Computed values

Compound & Space group & System & Theory & Remark & Result \\
\hline
Sn$_6$CuAu$_3$Ni$_2$ & #162 & under biaxial strain of +1% in the (0001) plane & r²SCAN & doubtful: the average over energy may be far from the value at the Fermi level itself, and can even change the other way & DOS within ~0.4 eV of E$_F$ 0.400 states/eV per atom \\
Ga$_2$Mn$_2$LaC & #123 & - & r²SCAN & - & DOS within ~0.4 eV of E$_F$ 0.424 states/eV per atom; spin polarisation near the Fermi level 29.59 %; largest normal-mode wavenumber at the simulation cell's Brillouin-zone center 502.5 cm^-1; largest atomic spin magnetic moment 2.960 Bohr magnetons \\